DFT-r2SCAN run on Eu3GeO5 (space group Cmc21) finished: magnetization M = 2.33 μ_B/atom
DFT-r2SCAN run on CoSnSb (space group Pmn21) finished: magnetization M = 0.00 μ_B/atom
r2SCAN+U run on Co2ZrGe4O12 (space group P4/nbm) finished: magnetization M = 0.00 μ_B/atom
DFT-r2SCAN run on kappa-phase Hf9Mo4Ni finished: magnetization M = 0.00 μ_B/atom